Simulation summary

r²SCAN+rVV10 and r²SCAN run on Ag2InGaTe2Se2 (space group C2) (remark: signs depend on the cell's orientation) finished: piezoelectric stress coefficient (e14) = 0.04 C/m², piezoelectric stress coefficient (e16) = -0.19 C/m², piezoelectric stress coefficient (e21) = -0.07 C/m², piezoelectric stress coefficient (e22) = 0.00 C/m², piezoelectric stress coefficient (e23) = 0.03 C/m², piezoelectric stress coefficient (e25) = 0.02 C/m²
r²SCAN+rVV10 run on CeSiI (space group P-3m1, trigonal) finished: states at the Fermi level = 0.39 per eV per atom
r²SCAN with HSE06 band edges run on Ga3O3(PO4) (space group R3m, rhombohedral), Li interstitial, in the growth that favours it most finished: formation energy with Fermi level at valence band top (charge +1) = -2.53 eV, formation energy with Fermi level at valence band top (charge 0) = 2.84 eV
r²SCAN+rVV10 run on BaCa2CdCl8 (space group P2/m) finished: energy above hull = 67 meV/atom, cohesive energy = 3.99 eV/atom, density = 2.96 g/cm³
r2SCAN meta-GGA run on TiNi (space group P4/nmm) finished: density = 6.581 g/cm³, mean distance to the nearest neighbour = 2.482 Å, lattice constant a = 3.087 Å, lattice constant c = 5.643 Å, mean distance from the Ti site to its 14 nearest neighbours = 2.811 Å [experiment: TiNi (phase not stated): density 6.45 g/cm³ (55-Nitinol, near-equiatomic)]
r2SCAN meta-GGA run on terbium rhodium germanide (TbRhGe) (space group Pnma, orthorhombic) finished: shear modulus = 57 GPa, Young's modulus = 149 GPa
r2SCAN meta-GGA run on BaCoGa2 intermetallic (space group Cmcm, orthorhombic) finished: mean field temperature = 391 K, magnon bandwidth = 165 meV
r²SCAN+U run on Ag3Co2Cl8 (space group C2/m) finished: mean Bader basin volume (Ag) = 18.4 Å³, mean Bader basin volume (Co) = 13.1 Å³, mean Bader basin volume (Cl) = 28.1 Å³
r²SCAN+rVV10 run on lithium carbide (LiC12) (space group P6/mmm, hexagonal) finished: layer strain when freed = 0.0 %, layer spacing in the crystal = 6.95 Å, shortest contact between layers = 3.24 Å
HSE06 with spin–orbit coupling run on scandium tantalum iridium antimonide (ScTaIr2Sb2) (space group Pmn2_1, orthorhombic), electrons finished: highest power factor over relaxation time (300 K) = 3.8 ×10¹⁰ W/(m K² s), highest power factor over relaxation time (600 K) = 12 ×10¹⁰ W/(m K² s), highest power factor over relaxation time (900 K) = 21 ×10¹⁰ W/(m K² s)
r²SCAN+rVV10 run on CdInPS (space group R3m, rhombohedral) finished: field gradient Vzz (P) = -1.54 ×10²¹ V/m², field gradient's asymmetry (P) = 0.00, field gradient Vzz (S) = 2.47 ×10²¹ V/m², field gradient's asymmetry (S) = 0.00, quadrupole coupling size (S) = 4.14 MHz, highest NQR line (S) = 2.07 MHz
r²SCAN+rVV10 run on silver tin selenide (AgSn2Se4) (space group I-4, tetragonal) finished: resistivity times mean free path along worst axis = 419 ×10⁻¹⁶ Ω m²